With r²SCAN+rVV10, we obtain for a (101)-oriented surface of In4As3Te (I-42m) a surface energy per unit area of 0.49 J m⁻².